Computed values

orthorhombic GdBiThO2 (Cmce, #64) by r²SCAN → total spin moment per formula unit 0.00 μB
hexagonal IrGa2Al (P6_3/mmc, #194) by r²SCAN → net magnetic moment 0.00 μB per formula unit
KSc18B30Sb6 (P-31m) by r²SCAN → total spin moment per formula unit 0.00 μB
cubic ThMn2Al20 (Fd-3m, #227) by r²SCAN (remark: the magnetic order is undecided) → net moment 4.81 μB per formula unit